1. tetragonal CsBeAs (P4/nmm): GGA-PBEsol lowest q = 0 optical phonon frequency ν_opt (minus sign if imaginary) 53.36 cm⁻¹